Computed values

According to r²SCAN, AgSbSe2F6 (space group #15) has an effective hole mass along the crystallographic c axis of 3.1 m0.
At the r2SCAN+rVV10 level, BiRhRuO6 (space group #9) shows a volume of 11.5 Å³/atom.
According to r2SCAN+U, VO (space group #63) has a calculated direct band gap of 2.44 eV.
According to HSE, CrMo4 (space group #166) has an elastic stiffness constant C33 of 436.1 GPa, an elastic stiffness constant C44 of 156.2 GPa, a polycrystalline Poisson's ratio ν (Hill average) of 0.292, an isotropic aggregate V_P of 6.864 km s⁻¹, an aggregate shear-wave velocity V_S of 3.718 km s⁻¹ and a Debye temperature (elastic) of 504.9 K.
According to r²SCAN, AgSO4 (space group P-1) (at 300 K) has a third-order anharmonic force in classically sampled thermal configurations as a percent of the harmonic force of 14.
According to r2SCAN+U+rVV10, C4H12Co2N2O8P2 (space group P-1) has a 2p orbital population per N atom (occupied states) of 3.4, a DOS-weighted average of E − E_VBM over occupied N 2p states of -7.35 eV, a 1s orbital population per H atom (occupied states) of 0.6, a DOS-weighted average of E − E_VBM over occupied H 1s states of -6.18 eV, a 3d orbital population per Co atom (occupied states) of 7.2 and a DOS-weighted average of E − E_VBM over occupied Co 3d states of -2.33 eV.
At the HSE level, the Ta 4f7/2 core level of M'-LuTaO4 (space group P2/c) shows a binding energy relative to the valence band maximum of 22.56 eV.
At the evGW0@r2SCAN level, TaIrGe (space group #216) (on the lattice of TaIrSi) shows a calculated minimum direct energy gap of 2.354 eV.
According to HSE06 + spin-orbit coupling, holes in wurtzite-derived Zn3WN4 has a (S²σ/τ)_max at T = 300 K subject to abs(S) ≥ 100 μV/K of 4.5 ×10¹⁰ W/(m K² s).
According to r²SCAN, Ca2PtZn5 (space group #63) has a mean atoms-in-molecules (AIM) basin volume for Ca of 13.9 Å³, a mean atoms-in-molecules (AIM) basin volume for Pt of 32.5 Å³ and a mean atoms-in-molecules (AIM) basin volume for Zn of 18.6 Å³.
According to r²SCAN, Ni2RhGe (space group #4) has a Rh-site V_zz of -2.16 ×10²¹ V/m², an asymmetry parameter of the electric field gradient at Rh of 0.66, a Ge-site V_zz of -3.19 ×10²¹ V/m², an asymmetry parameter of the electric field gradient at Ge of 0.82, a magnitude of C_Q(Ge) of 15.1 MHz and a highest nuclear quadrupole resonance frequency of germanium of 2.37 MHz.
According to r²SCAN, CaAu2Zn5 (space group #71) has an imaginary part of the interband dielectric function at 3 eV of 6.4 and an imaginary part of the interband dielectric function at 5 eV of 5.0.
At the r²SCAN level, Ti2Ge3 (space group Cmce) shows a D_calc of 6.21 g cm⁻³, a signed distance to the hull of all other phases (positive above) of 124 meV per atom, a crystal binding energy relative to isolated atoms of 4.61 eV atom⁻¹ and a DOS at the Fermi level of 0.43 per eV per atom.
According to r2SCAN with HSE06 band edges, Sn on Bi's site in LuBiO3 (space group Pnma) (in the growth that favours it most) has a formation energy (E_F = E_g/2) of 1.44 eV.
According to r2SCAN + spin-orbit coupling, holes in RbIn3Cr2O8(OH)6 (space group #166) has a thermoelectric power (TEP) at 600 K with doping of 1e+18 per cubic centimetre of 652 uV/K, a thermoelectric power (TEP) at 600 K with doping of 1e+19 per cubic centimetre of 454 uV/K, a thermoelectric power (TEP) at 600 K with doping of 1e+20 per cubic centimetre of 258 uV/K and a thermoelectric power (TEP) at 600 K with doping of 1e+21 per cubic centimetre of 86 uV/K.
According to r²SCAN, SrPdPt2O6 (space group #65) (at 600 K) has a median mean free path Λ of thermal energy carriers of 67 nm, a median speed of heat-carrying phonons of 2.8 km s⁻¹ and a median τ of heat-carrying phonons of 19 ps.
According to GGA-PBEsol, CsK3S2 (space group P-4m2) has a B_0 of 19 GPa.
At the r²SCAN level, BiAlV2O8 (space group #164) shows a volume of 13.3 Å³/atom.
According to r²SCAN, Mn3Ir (space group #63) has a Mn 3d partial density of states at the Fermi level per eV per Mn atom of 0.32 and an Ir 5d partial density of states at the Fermi level per eV per Ir atom of 0.32.
According to phonons at Γ and the response to a field (r2SCAN), Cu2ZnSiTe2Se2 (space group #5) (temperature: 600, bands: hse06, carriers: electrons, doping: 19) has a DC dielectric constant specified in the AMSET settings of 11.8 and a polar phonon effective energy ħω_eff of 27 meV.
According to r²SCAN, YTe on GaN(0001) has an interfacial energy of 0.62 J m⁻².
At the r²SCAN level, La2YAlO (space group #123) shows a formation energy from the elements of -1.44 eV atom⁻¹.
According to a fit to the RPA's screening (on r2SCAN's bands), BaAs2O6 (space group P-31m) has a screening parameter μ of 1.42 Å⁻¹.
At the r²SCAN level, Gd3WO6Cl3 (space group P63/m) (at 600 K) shows a κ_ph of 1.3 W/mK, an isotopically pure lattice thermal conductivity of 1.3 W/mK, a lattice thermal conductivity at a grain size of 100 nm of 1.2 W/mK, a lattice contribution to the thermal diffusivity of 0.50 mm²/s, a volumetric heat capacity at constant volume of 2.66 MJ/(m³ K) and a C_v-weighted anharmonic phonon linewidth as % of frequency of 6.5.
According to r²SCAN, Ca2Zn2P3 (space group #12) has a band gap pressure coefficient of -9.3 meV/GPa, a calculated volumetric deformation potential of the energy gap of 0.64 eV, a calculated slope of the minimum direct gap vs. ln(V/V_0) of 0.60 eV and a B of 68.3 GPa.
At the r2SCAN+U level, MnPtSO6 (space group #163) shows a volume of 10.3 Å³/atom.
According to HSE, C10H15NO2S (space group #4) has a calculated band gap E_g of 4.29 eV.
At the SevenNet-l3i5+D3(BJ) (machine-learned potential) level, Ga7P5As2 (space group #160) shows a softest optical mode frequency at q = 0 (negative if unstable) of 35.63 1/cm.
According to r²SCAN, Rh2IrPt9 (space group #123) has a magnetization M of 0.15 μB/atom.
According to HSE, the mercury vacancy in HgIn4P4S (space group #160) has a (2+/−) level relative to the valence band maximum of 0.42 eV, a (2+/−) level's depth below the conduction band minimum of 0.75 eV, a (−/2−) level relative to the valence band maximum of 0.65 eV and a (−/2−) level's depth below the conduction band minimum of 0.51 eV.
At the r2SCAN+rVV10 level, Zn2HfCl8 (space group #12) shows a hole effective mass along the b axis of 0.86 m0, a hole mass 8° off the c-axis of 4.0 m0 and a valence-band hole effective mass at an angle of 8° to the reciprocal axis a* of 20 m0.
According to r²SCAN, ZrCu3Zn (space group P21/m) has a density of states at the Fermi level of 0.45 per eV per atom.